DFT results

Crystal & Space group & System & Theory & Remark & Result \\
\hline
β-W(100)/cubic Nb3Pt(110) interface, fit 4 & - & - & r2SCAN+rVV10 & - & work per unit area to separate the interface into two free surfaces 5.27 J m-2; minimum atom–atom distance between film and substrate 2.49 Å; ΔΦ (W relative to Nb3Pt) 0.343 eV \\
intermetallic ScMg6Zn6 & Immm, #71 & - & r²SCAN & metallic, and in good metals electrons carry most of the heat & Pugh's ductility index (B/G) 1.39; v_l 5.42 km/s; transverse sound velocity 3.29 km/s; average sound speed v_avg 3.63 km/s; T_D 414 K; minimum lattice contribution to the thermal conductivity 0.98 W m-1 K-1 \\
intermetallic Ca6Au5Ga & Immm, #71 & - & r²SCAN & - & elastic stiffness constant C44 25.2 GPa; elastic stiffness constant C55 18.7 GPa; elastic stiffness constant C66 25.2 GPa \\
Ba3CaF8 (barium calcium fluoride) & I4/mmm, #139 & - & r²SCAN & - & ΔE_hull 38 meV per atom; cohesive energy of the solid 5.43 eV atom⁻¹; density 4.62 g/cm³ \\
LuH2Br & - & neutral vacant Br site (Va_Br) in a sheet, 32-atom cell & HSE12 & - & valence band maximum below the vacuum level 4.50 eV \\
Zr2SiAsTe2 & P-4m2, #115 & - & r2SCAN+D3(BJ) & - & density 6.488 g/cm³; mean nearest-neighbour (NN) spacing 2.797 Å; a 3.727 Å; unit cell dimension c 9.960 Å; mean bond length between the Si site and its 8 nearest neighbours 2.711 Å \\
CaMg3Zn8 & R3m & - & r²SCAN & - & resistivity–mean free path product along the worst axis 15.8 ×10⁻¹⁶ Ω m² \\
Cs4Ag3CuF12 & Im-3m & - & r2SCAN+U & - & magnetic moment 0.00 μ_B/atom \\